{"compound": "C54 TiSi2", "space_group": "Fddd", "method": "MACE-MPA-0 (machine-learned potential)", "volume of the conventional unit cell [Å³]": 335.9, "number of atoms in the cell": 24, "volume per atom [Å³]": 14.00}
{"compound": "AlB2-type NbB2", "space_group": "P6/mmm", "method": "PBEsol", "volume of the conventional unit cell (3 atoms) [Å³]": 27.30}
{"compound": "LuTiO3", "space_group": "R3c", "method": "r2SCAN", "conventional cell volume (hexagonal axes) [Å³]": 355.8, "number of atoms in the cell": 30, "volume per atom [Å³]": 11.86}
{"compound": "Mg3V2O8", "space_group": "R-3m", "method": "r2SCAN", "conventional cell volume (hexagonal axes, 39 atoms) [Å³]": 426.7}